With r²SCAN + SOC, we obtain for Co1 Ga1 Ni1 Zr1 (space group F-43m) an orbital moment per Zr atom (M ∥ a) of -0.005 Bohr magnetons, an orbital moment per Co atom (M ∥ a) of 0.048 Bohr magnetons and an orbital moment per Ni atom (M ∥ a) of 0.031 Bohr magnetons.